Calculated properties

Al5Ni3La2 in Cmc21
functional: r2SCAN
convex hull distance ΔE_hull: 158 meV per atom
cohesive energy per atom: 4.46 eV per atom
density of states at the Fermi level: 0.65 per eV per atom
bare electronic specific heat coefficient γ: 15.4 mJ/(mol K²)
crystal density: 5.47 g/cm3

Pd8Ti2As in Immm
functional: r2SCAN
convex hull distance ΔE_hull: 61 meV per atom
cohesive energy per atom: 4.62 eV per atom
density of states at the Fermi level: 0.34 per eV per atom
bare electronic specific heat coefficient γ: 8.8 mJ/(mol K²)
crystal density: 10.02 g/cm3

orthorhombic lanthanum titanium trioxide(100) surface (LaTiO3), 8.4 Å slab
functional: PBEsol+DMFT
Sommerfeld coefficient γ: 12.655 mJ/(mol K²)

Al2CoFe in Fm-3m
functional: PBEsol+DMFT
Sommerfeld coefficient γ: 9.404 mJ/(mol K²)

FeTi2Si2 in P4/mbm, (100) surface, 9.0 Å film
functional: PBEsol+DMFT
Sommerfeld coefficient γ: 27.850 mJ/(mol K²)

AgCo2Sc8 in Imm2
functional: r2SCAN
convex hull distance ΔE_hull: 30 meV per atom
cohesive energy per atom: 4.19 eV per atom
density of states at the Fermi level: 0.59 per eV per atom
bare electronic specific heat coefficient γ: 15.4 mJ/(mol K²)
crystal density: 4.36 g/cm3

WTiV2S8 in Pmm2
functional: PBEsol+DMFT
Sommerfeld coefficient γ: 36.06 mJ/(mol K²)

Pt3MnLa2Sb4 in P-4m2
functional: r2SCAN
convex hull distance ΔE_hull: 119 meV per atom
cohesive energy per atom: 4.73 eV per atom
density of states at the Fermi level: 0.32 per eV per atom
bare electronic specific heat coefficient γ: 7.5 mJ/(mol K²)
crystal density: 10.07 g/cm3
E_form (SOC): -0.878 eV per atom

Cu3Al5Pt4Ta2Ti2 in Fmm2
functional: PBEsol+DMFT
Sommerfeld coefficient γ: 28.77 mJ/(mol K²)

FeAs4 in C2/m
functional: r2SCAN
S_vib at 50 K: 8.0 J/(mol K)
S_vib at 100 K: 36.5 J/(mol K)
S_vib at 200 K: 95.5 J/(mol K)
S_vib at 298 K: 139.0 J/(mol K)
S_vib at 600 K: 222.0 J/(mol K)
S_vib at 1000 K: 285.0 J/(mol K)

Ho6FeSb2 in P-62m
functional: r2SCAN+rVV10
density of states at the Fermi level: 0.79 per eV per atom
bare electronic specific heat coefficient γ: 16.74 mJ/(mol K²)
crystal density: 9.10 g/cm3
total magnetic moment without the 4f contribution: 0.12 μB per formula unit
E_form (SOC): -0.649 eV per atom
lab value: density 8.928 g/cm³ (Fe2P type, powder, directly measured, not X-ray density)

VMoWSe6 in Cm, sheet, layer number N = 1
functional: PBEsol+DMFT
Sommerfeld coefficient γ: 48.339 mJ/(mol K²)

Fe6Nb7B8 in P6/m
functional: r2SCAN
convex hull distance ΔE_hull: 65 meV per atom
cohesive energy per atom: 6.37 eV per atom
density of states at the Fermi level: 0.31 per eV per atom
bare electronic specific heat coefficient γ: 15.3 mJ/(mol K²)
crystal density: 7.78 g/cm3

TiMnSr4O8 in Cmmm
functional: r2SCAN+U
S_vib at 50 K: 15 J/(mol K)
S_vib at 100 K: 71 J/(mol K)
S_vib at 200 K: 196 J/(mol K)
S_vib at 298 K: 300 J/(mol K)
S_vib at 600 K: 517 J/(mol K)
S_vib at 1000 K: 687 J/(mol K)

Ba2IrO4 in I4/mmm
functional: r2SCAN
convex hull distance ΔE_hull: 14 meV per atom
cohesive energy per atom: 5.35 eV per atom
density of states at the Fermi level: 0.38 per eV per atom
bare electronic specific heat coefficient γ: 6.23 mJ/(mol K²)
crystal density: 8.20 g/cm3
E_form (SOC): -2.150 eV per atom

amorphous Si65Ge15B11La9 oxide
functional: r2SCAN+rVV10
remark: a learned potential made the glass
vibrational entropy S_vib at 300 K: 1.92 k_B per atom
zero-point energy (ZPE): 98.8 meV per atom

BiAuSr2 in Fm-3m
functional: r2SCAN+rVV10, harmonic
upper edge divided by lower edge of the lowest-frequency gap in the r2SCAN phonon spectrum (set to 1 without a gap): 1
ZPVE (r²SCAN): 14.0 meV per atom
S_vib(298 K, r2SCAN): 214.8 J/(mol K)

CaMg2N2 in P-3m1
functional: r2SCAN
Cv (T = 50 K): 7.5 J/(mol K)
Cv (T = 100 K): 32.0 J/(mol K)
Cv (T = 200 K): 75.5 J/(mol K)
Cv (T = 298 K): 97.0 J/(mol K)
Cv (T = 600 K): 116.5 J/(mol K)
Cv (T = 1000 K): 121.5 J/(mol K)

Bi3CuO6 in Cmc21
functional: r2SCAN
convex hull distance ΔE_hull: 123 meV per atom
cohesive energy per atom: 3.80 eV per atom
density of states at the Fermi level: 0.28 per eV per atom
bare electronic specific heat coefficient γ: 6.7 mJ/(mol K²)
crystal density: 8.99 g/cm3
E_form (SOC): -0.885 eV per atom

NiTiSrAs2 in I-4m2
functional: PBEsol+DMFT
Sommerfeld coefficient γ: 1.185 mJ/(mol K²)

AsTeSe glass (atomic ratio As:Te:Se = 28:65:7)
functional: r2SCAN+rVV10
remark: a learned potential made the glass
vibrational entropy S_vib at 300 K: 5.80 k_B per atom
zero-point energy (ZPE): 19.7 meV per atom

Cu2FeMgN in P4/mmm
functional: PBEsol+DMFT
Sommerfeld coefficient γ: 30.895 mJ/(mol K²)

AlGaZnTeSe3 in P1
functional: r2SCAN+rVV10
Cv (T = 50 K): 58.8 J/(mol K)
Cv (T = 100 K): 110.6 J/(mol K)
Cv (T = 200 K): 150.5 J/(mol K)
Cv (T = 298 K): 163.1 J/(mol K)
Cv (T = 600 K): 171.5 J/(mol K)
Cv (T = 1000 K): 173.6 J/(mol K)

ordered Sr0.5Ca3.5Co3FeO12 in Amm2
functional: r2SCAN+U
convex hull distance ΔE_hull: 94 meV per atom
density of states at the Fermi level: 0.10 per eV per atom
bare electronic specific heat coefficient γ: 4.6 mJ/(mol K²)
crystal density: 4.72 g/cm3

ordered CaS0.5Te0.5 in R-3m
functional: r2SCAN
S(298.15 K): 68.26 J/(mol K)

Ga3Cu4Sr2Ge in P-4m2
functional: r2SCAN
convex hull distance ΔE_hull: 77 meV per atom
cohesive energy per atom: 3.47 eV per atom
density of states at the Fermi level: 0.41 per eV per atom
bare electronic specific heat coefficient γ: 9.6 mJ/(mol K²)
crystal density: 6.31 g/cm3

NiV2As in P21/m
functional: PBEsol+DMFT
Sommerfeld coefficient γ: 12.276 mJ/(mol K²)

AuScSr in P4/nmm
functional: r2SCAN
convex hull distance ΔE_hull: 67 meV per atom
cohesive energy per atom: 3.67 eV per atom
density of states at the Fermi level: 1.14 per eV per atom
bare electronic specific heat coefficient γ: 8.07 mJ/(mol K²)
crystal density: 6.38 g/cm3
E_form (SOC): -0.627 eV per atom

WNbHf4Se6Te6 in P1
functional: PBEsol+DMFT
Sommerfeld coefficient γ: 18.04 mJ/(mol K²)

GaIr2Ti in Fm-3m
functional: PBEsol+DMFT
Sommerfeld coefficient γ: 16.804 mJ/(mol K²)

ordered Ge0.5Si0.5 in P-6m2
functional: r2SCAN
S_vib at 50 K: 1.9 J/(mol K)
S_vib at 100 K: 6.8 J/(mol K)
S_vib at 200 K: 16.8 J/(mol K)
S_vib at 298 K: 24.7 J/(mol K)
S_vib at 600 K: 40.8 J/(mol K)
S_vib at 1000 K: 53.2 J/(mol K)

SnAl2Rh2 in P-3m1
functional: PBEsol+DMFT
Sommerfeld coefficient γ: 5.175 mJ/(mol K²)